SrOs2B2 [I4/mmm, #139] | r2SCAN | shear modulus μ 47 GPa | E-modulus 124 GPa
Fe3NiBeSi3 [R3, #146], spin-restricted | r2SCAN | shear modulus μ 140 GPa | E-modulus 348 GPa